Simulation summary

compound	space group	system	method	result
SrLaNi8B2	P6/mmm	-	PBEsol+DMFT at 600 K with a fixed double counting	magnetic-ion contribution to the states at the poorer edge of the DMFT gap (0 if there is no gap or a wide band sets it) 0.00 %
cobalt monohydride	Fm-3m, No. 225	double counting: fixed, kelvin: 600	PBEsol+DMFT at 600 K with a fixed double counting	magnetic-ion contribution to the states at the poorer edge of the DMFT gap (0 if there is no gap or a wide band sets it) 0.00 %
L21 Co2MnAl	-	-	PBEsol+DMFT at 600 K with a fixed double counting	magnetic-ion contribution to the states at the poorer edge of the DMFT gap (0 if there is no gap or a wide band sets it) 0.00 %; average long-lived magnetic moment of the Mn atoms from DMFT 3.23 μ_B
Fe-Ni compound Fe3Ni	P4/mmm, No. 123	-	PBEsol+DMFT at 600 K with a fixed double counting	magnetic-ion contribution to the states at the poorer edge of the DMFT gap (0 if there is no gap or a wide band sets it) 0.00 %
NbFe12Co3Be32	I-4m2	double counting: fixed, bands: pbesol, kelvin: 600	PBEsol+DMFT at 600 K with a fixed double counting	magnetic-ion contribution to the states at the poorer edge of the DMFT gap (0 if there is no gap or a wide band sets it) 0.00 %
strontium niobium oxide Sr9Nb7O24	R-3, No. 148	double counting: following, bands: pbesol, kelvin: 600	PBEsol+DMFT at 600 K	magnetic-ion contribution to the states at the poorer edge of the DMFT gap (0 if there is no gap or a wide band sets it) 0.00 %
vanadium iron gallium germanide V6Fe12Ga5Ge	Cmmm, No. 65	double counting: fixed, bands: pbesol, kelvin: 600	PBEsol+DMFT at 600 K with a fixed double counting	magnetic-ion contribution to the states at the poorer edge of the DMFT gap (0 if there is no gap or a wide band sets it) 0.00 %; average long-lived magnetic moment of the Fe atoms from DMFT 0.30 μ_B
Ce-Ni-Ga compound Ce3Ni6Ga5	Immm, No. 71	-	r2SCAN+DMFT at 600 K with a fixed double counting and no 4f levels on trivalent Ce	magnetic-ion contribution to the states at the poorer edge of the DMFT gap (0 if there is no gap or a wide band sets it) 0.00 %